r2SCAN gives Sr2CoSbN (P4/mmm, #123) a magnetic moment of 0.00 μB/formula unit.

revPBE predicts that Cs2KMnF6 (Fm-3m) has a magnetic moment of 4.0 μB/formula unit.